| Crystal | Symmetry | System | Method | Remark | Result |
|---|---|---|---|---|---|
| PtSnTe | Pca21 | I on Te's site, in the growth that favours it most | r2SCAN with HSE06 band edges | further charges may be stable | ΔEf(q = +1) with the Fermi energy at the VBM 1.03 eV; ΔEf(q = 0) with the Fermi energy at the VBM 1.19 eV |
| orthorhombic ruthenium sesquisilicide | - | Ge(Si) defect, 8d site (0.13, 0.4, 0.4), growth conditions most favorable to the defect | r2SCAN with HSE06 band edges | - | ΔEf(q = 0) with the Fermi energy at the VBM -0.01 eV |